Calculated properties

ZnO/CdZnO (Cd fraction 0.125) heterojunction on ZnO(10−10) / HSE06+SOC / CBO (Cd0.125Zn0.875O relative to ZnO): -0.275 eV / calculated band gap E_g of ZnO: 2.47 eV / calculated band gap E_g of Cd0.125Zn0.875O: 2.15 eV
Al0.625Ga0.375As/In0.0625Ga0.9375As on AlAs0.4375P0.5625(001) / HSE06+SOC / CBO (In0.0625Ga0.9375As relative to Al0.625Ga0.375As): -0.131 eV / VBO (Al0.625Ga0.375As relative to In0.0625Ga0.9375As): -0.397 eV / calculated band gap E_g of Al0.625Ga0.375As: 1.792 eV / calculated band gap E_g of In0.0625Ga0.9375As: 1.264 eV
SrSnO3/SrZrO3 on Sr0.5Ca0.5HfO3(001) / a dielectric-dependent hybrid+SOC (remark: this method failed a lab check: barrier for electrons) / CBO (SrZrO3 relative to SrSnO3): 1.688 eV
In0.6875Al0.0625Ga0.25As/In0.5Al0.25Ga0.25As0.9375Sb0.0625 on InP(001) / HSE06+SOC / CBO (In0.5Al0.25Ga0.25As0.9375Sb0.0625 relative to In0.6875Al0.0625Ga0.25As): 0.253 eV / VBO (In0.6875Al0.0625Ga0.25As relative to In0.5Al0.25Ga0.25As0.9375Sb0.0625): 0.0543 eV / calculated band gap E_g of In0.6875Al0.0625Ga0.25As: 0.578 eV / calculated band gap E_g of In0.5Al0.25Ga0.25As0.9375Sb0.0625: 0.886 eV
SiSn (Sn fraction 0.125)/Si heterojunction on Si0.75Ge0.25(001) / HSE06+SOC / CBO (Si relative to Si0.875Sn0.125): -0.124 eV / VBO (Si0.875Sn0.125 relative to Si): 0.365 eV / calculated band gap E_g of Si0.875Sn0.125: 0.721 eV / calculated band gap E_g of Si: 0.961 eV
La0.5Bi0.5YO3/LaInO3 heterojunction on LaInO3(001) / a dielectric-dependent hybrid+SOC (remark: this method failed a lab check: barrier for electrons) / CBO (LaInO3 relative to La0.5Bi0.5YO3): 0.085 eV
β-(Al0.75Ga0.25)2O3/β-Al1.25In0.25Ga0.5O3 heterojunction on β-Al1.25In0.25Ga0.5O3(010) / a dielectric-dependent hybrid+SOC / CBO (β-Al1.25In0.25Ga0.5O3 relative to β-(Al0.75Ga0.25)2O3): -0.774 eV / calculated band gap E_g of β-(Al0.75Ga0.25)2O3: 6.802 eV / calculated band gap E_g of β-Al1.25In0.25Ga0.5O3: 6.031 eV
InAs/In0.625Al0.375P on InP(001) / HSE06+SOC / CBO (In0.625Al0.375P relative to InAs): 0.975 eV / VBO (InAs relative to In0.625Al0.375P): 0.643 eV / calculated band gap E_g of InAs: 0.319 eV / calculated band gap E_g of In0.625Al0.375P: 1.937 eV